Computed values

At the r2SCAN with hybrid band edges level, amorphous Be0.5Lu0.5O1.07N0.12 on GaN (remark: a learned potential made the glass) shows a hole barrier of 0.407 eV.
At the PBEsol+DMFT level, Zr3Cr2C2N3 (R3m) shows a largest lasting moment of a d shell in the paramagnet of 2.511 μB and a largest instantaneous moment of a d shell of 2.834 μB.
At the r2SCAN level, LiPuSe2 (R-3m) shows an effective density of valence states at 300 K of 9.8e+18 per cm³, a distance to the next valence band of its spin of 0.64 eV and a distance to the valence top of the other spin of 1.56 eV.
According to r2SCAN, BaBi₇O₂₄Ti₆ (P1, No. 1) has a mean Bader basin volume (Ba) of 20.6 Å³, a mean Bader basin volume (Bi) of 17.8 Å³, a mean Bader basin volume (Ti) of 7.2 Å³ and a mean Bader basin volume (O) of 12.9 Å³.
According to r2SCAN, Ga₂Th (I4₁/amd, No. 141) has a net moment of 0.00 μB/atom.
At the r2SCAN+rVV10 with HSE06 band edges level, Pnma PbBr2(001) on F-43m InP(111)A, fit 2 shows a valence offset (film less substrate) of -1.82 eV and a conduction offset (film less substrate) of 0.314 eV.
According to r2SCAN, BiCa₂O₅Zn (Cmc2₁, No. 36) has an electron density of states mass of 2.2 m_e, an effective density of conduction states at 300 K of 8.1e+19 per cm³, a distance to the next conduction band of its spin of 0.00 eV, a hole mass of 7.4 m_e, a hole density of states mass of 12 m_e and an effective density of valence states at 300 K of 1.1e+21 per cm³.
According to r2SCAN+D3(BJ), ClSbSe (P3m1, No. 156) has a lowest optical phonon at the zone centre (negative if imaginary) of 86.35 cm⁻¹.
According to r2SCAN, Nb3Ni20B6 (Fm-3m) has a field gradient Vzz (B) of 0.25 ×10²¹ V/m², a field gradient's asymmetry (B) of 0.00, a quadrupole coupling size (B) of 0.242 MHz and a highest NQR line (B) of 0.121 MHz.
According to r2SCAN, B₃NiTa₃ (Cmcm, No. 63) has a resistivity times mean free path along worst axis of 17.9 ×10⁻¹⁶ Ω m².
According to r2SCAN+rVV10, BeBr₄Tl₂ (P2₁/m, No. 11) has a bulk modulus of 18 GPa.
At the r2SCAN level, MoPt₅ (Cmmm, No. 65) shows a nearest neighbours (Mo–Pt) of 2.71 Å and a nearest neighbours (Pt–Pt) of 2.73 Å.